Simulation summary

* HfSnO₃ (space group No. 148): r²SCAN+rVV10 phonon free energy at 50 K 58 meV atom⁻¹, phonon free energy at 100 K 55 meV atom⁻¹, phonon free energy at 200 K 43 meV atom⁻¹, phonon free energy at 298 K 22 meV atom⁻¹, phonon free energy at 600 K -78 meV atom⁻¹, phonon free energy at 1000 K -267 meV atom⁻¹
* LiBaB3S6 (space group Cc): r2SCAN meta-GGA phonon free energy at 50 K 64 meV atom⁻¹, phonon free energy at 100 K 61 meV atom⁻¹, phonon free energy at 200 K 46 meV atom⁻¹, phonon free energy at 298 K 24 meV atom⁻¹, phonon free energy at 600 K -82 meV atom⁻¹, phonon free energy at 1000 K -276 meV atom⁻¹
* Ca2HfWO6 (space group P21/c): r²SCAN+U phonon free energy at 50 K 60 meV atom⁻¹, phonon free energy at 100 K 59 meV atom⁻¹, phonon free energy at 200 K 49 meV atom⁻¹, phonon free energy at 298 K 31 meV atom⁻¹, phonon free energy at 600 K -60 meV atom⁻¹, phonon free energy at 1000 K -238 meV atom⁻¹
* SrVO(PO₄) (space group No. 15): r²SCAN+U phonon free energy at 50 K 81 meV atom⁻¹, phonon free energy at 100 K 80 meV atom⁻¹, phonon free energy at 200 K 71 meV atom⁻¹, phonon free energy at 298 K 56 meV atom⁻¹, phonon free energy at 600 K -22 meV atom⁻¹, phonon free energy at 1000 K -180 meV atom⁻¹
* ordered Mg₀.₅Zn₀.₅SiAs₂ (space group No. 82): r2SCAN meta-GGA phonon free energy at 50 K 41 meV atom⁻¹, phonon free energy at 100 K 38 meV atom⁻¹, phonon free energy at 200 K 22 meV atom⁻¹, phonon free energy at 298 K -4 meV atom⁻¹, phonon free energy at 600 K -123 meV atom⁻¹, phonon free energy at 1000 K -339 meV atom⁻¹
* K2Te2O5 (space group P21/c): r2SCAN meta-GGA phonon free energy at 50 K 52 meV atom⁻¹, phonon free energy at 100 K 49 meV atom⁻¹, phonon free energy at 200 K 33 meV atom⁻¹, phonon free energy at 298 K 8 meV atom⁻¹, phonon free energy at 600 K -105 meV atom⁻¹, phonon free energy at 1000 K -312 meV atom⁻¹
* La2MnTiS6 (space group P21/c): r2SCAN meta-GGA phonon free energy at 50 K 34 meV atom⁻¹, phonon free energy at 100 K 30 meV atom⁻¹, phonon free energy at 200 K 13 meV atom⁻¹, phonon free energy at 298 K -16 meV atom⁻¹, phonon free energy at 600 K -145 meV atom⁻¹, phonon free energy at 1000 K -375 meV atom⁻¹
* Cs2Mg(SCN)4·2H2O (space group C2/c): r²SCAN+rVV10 phonon free energy at 50 K 122 meV atom⁻¹, phonon free energy at 100 K 119 meV atom⁻¹, phonon free energy at 200 K 104 meV atom⁻¹, phonon free energy at 298 K 83 meV atom⁻¹, phonon free energy at 600 K -16 meV atom⁻¹, phonon free energy at 1000 K -196 meV atom⁻¹
* FeZrF₆ (space group No. 2): r²SCAN+U phonon free energy at 50 K 48 meV atom⁻¹, phonon free energy at 100 K 45 meV atom⁻¹, phonon free energy at 200 K 30 meV atom⁻¹, phonon free energy at 298 K 6 meV atom⁻¹, phonon free energy at 600 K -107 meV atom⁻¹, phonon free energy at 1000 K -315 meV atom⁻¹
* Ta₃W(PO₄)₆ (space group No. 146): r²SCAN+U phonon free energy at 50 K 93 meV atom⁻¹, phonon free energy at 100 K 92 meV atom⁻¹, phonon free energy at 200 K 84 meV atom⁻¹, phonon free energy at 298 K 70 meV atom⁻¹, phonon free energy at 600 K -5 meV atom⁻¹, phonon free energy at 1000 K -154 meV atom⁻¹
* BaGaH5 (space group P21): r2SCAN meta-GGA phonon free energy at 50 K 132 meV atom⁻¹, phonon free energy at 100 K 129 meV atom⁻¹, phonon free energy at 200 K 119 meV atom⁻¹, phonon free energy at 298 K 104 meV atom⁻¹, phonon free energy at 600 K 31 meV atom⁻¹, phonon free energy at 1000 K -112 meV atom⁻¹
* Y3AlTiS7 (space group P63): r2SCAN meta-GGA phonon free energy at 50 K 41 meV atom⁻¹, phonon free energy at 100 K 38 meV atom⁻¹, phonon free energy at 200 K 24 meV atom⁻¹, phonon free energy at 298 K 0.0 meV atom⁻¹, phonon free energy at 600 K -116 meV atom⁻¹, phonon free energy at 1000 K -328 meV atom⁻¹
* InAsO3 (space group R3m): r2SCAN meta-GGA phonon free energy at 50 K 63 meV atom⁻¹, phonon free energy at 100 K 60 meV atom⁻¹, phonon free energy at 200 K 48 meV atom⁻¹, phonon free energy at 298 K 29 meV atom⁻¹, phonon free energy at 600 K -68 meV atom⁻¹, phonon free energy at 1000 K -252 meV atom⁻¹
* NiIrF₆ (space group No. 148): r²SCAN+U phonon free energy at 50 K 56 meV atom⁻¹, phonon free energy at 100 K 54 meV atom⁻¹, phonon free energy at 200 K 43 meV atom⁻¹, phonon free energy at 298 K 23 meV atom⁻¹, phonon free energy at 600 K -75 meV atom⁻¹, phonon free energy at 1000 K -261 meV atom⁻¹
* K₂AuSb (space group No. 63): r²SCAN+rVV10 phonon free energy at 50 K 15 meV atom⁻¹, phonon free energy at 100 K 6 meV atom⁻¹, phonon free energy at 200 K -28 meV atom⁻¹, phonon free energy at 298 K -73 meV atom⁻¹, phonon free energy at 600 K -257 meV atom⁻¹, phonon free energy at 1000 K -560 meV atom⁻¹
* Ba4B2ON4 (space group Cmce): r2SCAN meta-GGA phonon free energy at 50 K 66 meV atom⁻¹, phonon free energy at 100 K 62 meV atom⁻¹, phonon free energy at 200 K 45 meV atom⁻¹, phonon free energy at 298 K 20 meV atom⁻¹, phonon free energy at 600 K -95 meV atom⁻¹, phonon free energy at 1000 K -302 meV atom⁻¹
* Zn₂Ni₃O₈ (space group No. 186): r²SCAN+U phonon free energy at 50 K 78 meV atom⁻¹, phonon free energy at 100 K 77 meV atom⁻¹, phonon free energy at 200 K 71 meV atom⁻¹, phonon free energy at 298 K 59 meV atom⁻¹, phonon free energy at 600 K -12 meV atom⁻¹, phonon free energy at 1000 K -161 meV atom⁻¹
* ZnInGaSe3S (space group P1): r²SCAN+rVV10 phonon free energy at 50 K 30 meV atom⁻¹, phonon free energy at 100 K 25 meV atom⁻¹, phonon free energy at 200 K 4 meV atom⁻¹, phonon free energy at 298 K -27 meV atom⁻¹, phonon free energy at 600 K -167 meV atom⁻¹, phonon free energy at 1000 K -412 meV atom⁻¹
* HgZnTe2 (space group Pmn21): r²SCAN+rVV10 phonon free energy at 50 K 17 meV atom⁻¹, phonon free energy at 100 K 8 meV atom⁻¹, phonon free energy at 200 K -25 meV atom⁻¹, phonon free energy at 298 K -69 meV atom⁻¹, phonon free energy at 600 K -248 meV atom⁻¹, phonon free energy at 1000 K -546 meV atom⁻¹
* CuHg₂GaSe₄ (space group No. 121): r²SCAN+rVV10 phonon free energy at 50 K 22 meV atom⁻¹, phonon free energy at 100 K 14 meV atom⁻¹, phonon free energy at 200 K -14 meV atom⁻¹, phonon free energy at 298 K -54 meV atom⁻¹, phonon free energy at 600 K -219 meV atom⁻¹, phonon free energy at 1000 K -497 meV atom⁻¹
* MoSeS (molybdenum sulfide selenide) (space group No. 187): r²SCAN+rVV10 phonon free energy at 50 K 46 meV atom⁻¹, phonon free energy at 100 K 44 meV atom⁻¹, phonon free energy at 200 K 32 meV atom⁻¹, phonon free energy at 298 K 11 meV atom⁻¹, phonon free energy at 600 K -94 meV atom⁻¹, phonon free energy at 1000 K -292 meV atom⁻¹
* Ba3GeS5 (space group Pnma): r²SCAN+rVV10 phonon free energy at 50 K 30 meV atom⁻¹, phonon free energy at 100 K 25 meV atom⁻¹, phonon free energy at 200 K 3 meV atom⁻¹, phonon free energy at 298 K -29 meV atom⁻¹, phonon free energy at 600 K -172 meV atom⁻¹, phonon free energy at 1000 K -420 meV atom⁻¹
* GeO (germanium monoxide) (space group No. 19): r2SCAN meta-GGA phonon free energy at 50 K 53 meV atom⁻¹, phonon free energy at 100 K 51 meV atom⁻¹, phonon free energy at 200 K 37 meV atom⁻¹, phonon free energy at 298 K 16 meV atom⁻¹, phonon free energy at 600 K -89 meV atom⁻¹, phonon free energy at 1000 K -285 meV atom⁻¹
* InIrO₄ (space group No. 14): r2SCAN meta-GGA phonon free energy at 50 K 70 meV atom⁻¹, phonon free energy at 100 K 69 meV atom⁻¹, phonon free energy at 200 K 60 meV atom⁻¹, phonon free energy at 298 K 44 meV atom⁻¹, phonon free energy at 600 K -39 meV atom⁻¹, phonon free energy at 1000 K -205 meV atom⁻¹